| compound | space group | theory | result |
|---|---|---|---|
| Sc2RuPt | Fm-3m | r²SCAN | elastic stiffness coefficient c44 70.34 GPa; ν_H 0.321; v_L (polycrystal) 5.074 km s⁻¹; polycrystalline shear wave velocity 2.605 km s⁻¹; θ_D from the mean sound velocity 338.6 K |
| GaGeAs | R-3m, no. 166 | GGA-PBEsol | elastic stiffness coefficient c44 36.19 GPa; ν_H 0.234; Vickers hardness predicted by an empirical model 6.441 GPa; v_L (polycrystal) 4.836 km s⁻¹; polycrystalline shear wave velocity 2.849 km s⁻¹; θ_D from the mean sound velocity 331.1 K |
| chromium germanide Cr7Ge | I4/mmm, no. 139 | PET-OMat-S (machine-learned potential) | elastic stiffness coefficient c44 101.8 GPa; ν_H 0.207; v_L (polycrystal) 5.996 km s⁻¹; polycrystalline shear wave velocity 3.646 km s⁻¹; θ_D from the mean sound velocity 523.9 K |
| IrRh6In | P4/mmm | PET-OMAD-S (machine-learned potential) | elastic stiffness coefficient c44 138.6 GPa; ν_H 0.281; v_L (polycrystal) 5.641 km s⁻¹; polycrystalline shear wave velocity 3.115 km s⁻¹; θ_D from the mean sound velocity 426.8 K |
| In4GaN3As2 | R3m, no. 160 | PET-MAD-S 1.6 (machine-learned potential) | elastic stiffness coefficient c44 29.93 GPa; ν_H 0.351; Vickers hardness predicted by an empirical model 4.418 GPa; v_L (polycrystal) 4.520 km s⁻¹; polycrystalline shear wave velocity 2.165 km s⁻¹; θ_D from the mean sound velocity 270.8 K |
| In4PAsSb2 | R3m, no. 160 | GGA-PBEsol | elastic stiffness coefficient c44 20.57 GPa; ν_H 0.304; Vickers hardness predicted by an empirical model 3.375 GPa; v_L (polycrystal) 3.805 km s⁻¹; polycrystalline shear wave velocity 2.018 km s⁻¹; θ_D from the mean sound velocity 214.7 K |
| Sn4SSeTe2 | P4/mmm, no. 123 | SevenNet-l3i5 (machine-learned potential) | elastic stiffness coefficient c44 11.47 GPa; ν_H 0.294; v_L (polycrystal) 3.458 km s⁻¹; polycrystalline shear wave velocity 1.867 km s⁻¹; θ_D from the mean sound velocity 200.7 K |
| Mo-Ru-Co compound MoRu3Co2 | P-6m2, no. 187 | SevenNet-0 (machine-learned potential) | elastic stiffness coefficient c44 29.59 GPa; ν_H 0.433; v_L (polycrystal) 5.261 km s⁻¹; polycrystalline shear wave velocity 1.803 km s⁻¹; θ_D from the mean sound velocity 257.1 K |
| ScNbC2 | P63/mmc | PET-OMat-S (machine-learned potential) | elastic stiffness coefficient c44 90.97 GPa; frequency of the highest optical mode at Γ in the computed cell 556.4 cm⁻¹; ν_H 0.301; v_L (polycrystal) 7.599 km s⁻¹; polycrystalline shear wave velocity 4.056 km s⁻¹; θ_D from the mean sound velocity 589.9 K |
| Sc2ZnO4 | R3m | rigid-ion Morse (force field) | elastic stiffness coefficient c44 70.51 GPa; ν_H 0.351; v_L (polycrystal) 7.577 km s⁻¹; polycrystalline shear wave velocity 3.626 km s⁻¹; θ_D from the mean sound velocity 524.5 K |
| In2Al4P3As3 | P3m1 | PET-OMAD-S (machine-learned potential) | elastic stiffness coefficient c44 28.80 GPa; ν_H 0.292; Vickers hardness predicted by an empirical model 5.036 GPa; v_L (polycrystal) 5.395 km s⁻¹; polycrystalline shear wave velocity 2.926 km s⁻¹; θ_D from the mean sound velocity 340.4 K |
| cadmium indium aluminum sulfide Cd3InAlS6 | R3m, no. 160 | PET-OMat-S+D3(BJ) (machine-learned potential) | elastic stiffness coefficient c44 13.72 GPa; ν_H 0.394 |
| Cd2SiO4 | I4/mmm, no. 139 | MACE-MPA-0 (machine-learned potential) | elastic stiffness coefficient c44 71.07 GPa; ν_H 0.313; v_L (polycrystal) 6.125 km s⁻¹; polycrystalline shear wave velocity 3.195 km s⁻¹; θ_D from the mean sound velocity 480.7 K |
| Ca-Zn-Al compound CaZn2Al | R-3m, no. 166 | PET-OMAD-S (machine-learned potential) | elastic stiffness coefficient c44 23.25 GPa; ν_H 0.239; v_L (polycrystal) 4.734 km s⁻¹; polycrystalline shear wave velocity 2.772 km s⁻¹; θ_D from the mean sound velocity 335.8 K |
| LiCa4Ga3N6 | Im-3m | HSE | elastic stiffness coefficient c44 31.30 GPa; ν_H 0.276; v_L (polycrystal) 5.782 km s⁻¹; polycrystalline shear wave velocity 3.218 km s⁻¹; θ_D from the mean sound velocity 422.3 K |
| Pb3S2Se | P-3m1, no. 164 | PET-OMAD-S (machine-learned potential) | elastic stiffness coefficient c44 44.38 GPa; ν_H 0.297; v_L (polycrystal) 3.244 km s⁻¹; polycrystalline shear wave velocity 1.744 km s⁻¹; θ_D from the mean sound velocity 194.2 K |